| formula | space group | method | result |
|---|---|---|---|
| Mo3Nb2Ta | P4/mmm, no. 123 | DFT (PBEsol) | volume of the unit cell (Z = 1) 97.83 Å³ |
| AgF6Ru | P-31c, no. 163 | DFT (r2SCAN) | unit cell volume (16 atoms) 235.2 Å³; volume per atom 14.70 Å³ |
| KRhTe2 | R-3m | hybrid DFT (HSE06) | cell volume (hexagonal axes) 335.7 Å³; number of atoms in the cell 12; volume per atom 27.98 Å³ |
| In5GaSb5As | P3m1 | DFT (PBEsol) | conventional cell volume (Z = 1) 390.5 Å³ |
| AlNZr2 MAX phase | - | DFT (PBEsol) | unit cell volume (Z = 2) 128.7 Å³ |
| Br4Cl3Cs3Ge2 | Imm2, no. 44 | r2SCAN+rVV10 | unit cell volume (Z = 2) 816.5 Å³ |
| AlBi2Tl | I-42d, no. 122 | PET-MAD-S 1.6 (machine-learned potential) | unit cell volume 582.9 Å³; number of formula units Z 4 |
| InAlN2 | R3m | DFT (r2SCAN) | unit cell volume (hexagonal axes, 12 atoms) 155.1 Å³; volume per atom 12.92 Å³ |
| Cu2BiAlOSe3 | P1 | DFT (r2SCAN) | unit-cell volume (8 atoms) 163.9 Å³; volume per atom 20.49 Å³ |
| N2NbZr | P3m1, no. 156 | PET-MAD-S 1.6 (machine-learned potential) | conventional cell volume 138.1 Å³; number of atoms in the cell 12; volume per atom 11.51 Å³ |
| AlC3Nb4 | P63/mmc, no. 194 | MACE-MPA-0 (machine-learned potential) | conventional cell volume 209.4 Å³; number of formula units Z 2; volume per atom 13.09 Å³ |
| PtCoNi6 | Pmm2 | MACE-MPA-0 (machine-learned potential) | cell volume 92.84 Å³; number of atoms in the cell 8 |
| Ca2Cs4STe3 | Cm, no. 8 | DFT (PBEsol) | unit cell volume 903.4 Å³; number of formula units Z 2 |
| Al2BInP4 | Amm2, no. 38 | DFT (PBEsol) | unit-cell volume (16 atoms) 307.1 Å³; volume per atom 19.20 Å³ |
| Si7Sn | R3, no. 146 | MS-PBEl | unit cell volume (hexagonal axes) 472.5 Å³; number of formula units Z 3 |
| Pt3Sn | Fm-3m, no. 225 | PET-OMat-S (machine-learned potential) | volume of the unit cell 270.9 Å³; number of atoms in the cell 16 |
| Br8Co2CsPd | R-3, no. 148 | r2SCAN+U+rVV10 | unit cell volume (hexagonal axes) 1058 Å³; number of atoms in the cell 36; volume per atom 29.39 Å³ |
| Li2YNpF8 | I-4 | r2SCAN+U | cell volume V 304.6 Å³; number of formula units Z 2 |
| BiIn4 | P-3m1, no. 164 | r2SCAN+SOC | unit-cell volume (5 atoms) 140.4 Å³; volume per atom 28.07 Å³ |
| Au5Cu | P4/mmm, no. 123 | optB88-vdW | unit cell volume 102.0 Å³; number of formula units Z 1 |
| Al2GaLu2N5 | R-3m, no. 166 | optB88-vdW | cell volume (hexagonal axes) 322.7 Å³; number of formula units Z 3; volume per atom 10.76 Å³ |
| YLuCo6B4 | P6/mmm | PET-OMAD-S (machine-learned potential) | volume of the unit cell (Z = 1) 124.5 Å³ |
| LaInS2 | Amm2 | DFT (r2SCAN) | volume of the unit cell (Z = 2) 191.5 Å³; volume per atom 23.94 Å³ |
| ordered Ag2Te0.5Se2.5 | I4/m, no. 87 | r2SCAN+rVV10 | conventional cell volume 429.2 Å³; number of atoms in the cell 20 |